First-principles data

1. GdCoSi2 [Cmcm]: r2SCAN meta-GGA incompressibility 129 GPa
2. NbBe12 [#139]: r2SCAN meta-GGA incompressibility 137 GPa [expt.: bulk modulus = 177 GPa (D2b)]
3. Co3NiPdPtCu4 [#123]: r2SCAN meta-GGA incompressibility 193 GPa
4. Mg2CdTe2Se [Cmc21]: PET-OMAD-S (machine-learned potential) incompressibility 39 GPa
5. NiPd6Zn [P4/mmm]: r2SCAN meta-GGA incompressibility 176 GPa
6. Cd3Hg2SeTe4 [R3m]: PET-OMAD-S (machine-learned potential) incompressibility 42 GPa
7. PaSnSb [#139]: r2SCAN meta-GGA incompressibility 88 GPa
8. Pd2Au3Sn8 [#10]: r2SCAN meta-GGA incompressibility 77 GPa
9. dhcp lanthanum metal [#194]: BLYP incompressibility 25 GPa [expt.: bulk modulus = 26.8 GPa]
10. Ni5In2 [#66]: DFT (PBEsol) incompressibility 163 GPa
11. SrSi2O5 [Cmce]: r2SCAN meta-GGA incompressibility 138 GPa
12. LaMn2Si2 [I4/mmm]: r2SCAN meta-GGA incompressibility 87 GPa